Simulation summary

Li7Cu2N3 in R-3m by r2SCAN+rVV10 -> magnetic moment 0.00 μB/formula unit
anti-post-perovskite V₃PN by PBE -> total spin moment 0.00 μB per formula unit